DFT results

Cu3(PO4)2 in P-1
functional: r2SCAN
remark: without LO-TO splitting
maximum zone-center phonon frequency (no LO-TO splitting): 1098 cm-1

MgInSnBi in P4mm
functional: PBEsol
remark: without LO-TO splitting
maximum zone-center phonon frequency (no LO-TO splitting): 190 cm-1

VNi2Zn in P4/mmm
functional: MACE-MPA-0 (machine-learned potential)
remark: without LO-TO splitting
maximum zone-center phonon frequency (no LO-TO splitting): 234 cm-1

Sr2GeO4 in Pna21
functional: HSE06
remark: without LO-TO splitting
maximum zone-center phonon frequency (no LO-TO splitting): 816 cm-1

ZrNH in F-43m
functional: PBEsol
remark: without LO-TO splitting
maximum zone-center phonon frequency (no LO-TO splitting): 1139 cm-1

NbOBrI2 in C2/m
functional: MACE-MPA-0+D3(BJ) (machine-learned potential)
remark: without LO-TO splitting
maximum zone-center phonon frequency (no LO-TO splitting): 337 cm-1

Na2Cu2ZrS4 in C2/m
functional: HSE06
remark: without LO-TO splitting
maximum zone-center phonon frequency (no LO-TO splitting): 333 cm-1

ReB2-type OsB2
functional: PET-OMAD-S (machine-learned potential)
remark: without LO-TO splitting
maximum zone-center phonon frequency (no LO-TO splitting): 698 cm-1